Simulation summary

Formula; Symmetry; Functional; Result
strontium lanthanum telluride Sr3La4Te8; No. 12; r2SCAN+rVV10; "energy above the hull (EAH) 44 meV per atom; cohesive energy E_c 4.74 eV per atom; density of states at the Fermi energy 0.34 per eV per atom; Sommerfeld parameter γ from the bare DOS at E_F 12.0 mJ/(mol K²); mass per unit volume 5.50 g/cm³; heat of formation with spin-orbit effects included -1.884 eV per atom"
WCrSi2C4; No. 156; PBEsol+DMFT; Sommerfeld coefficient γ 21.864 mJ/(mol K²)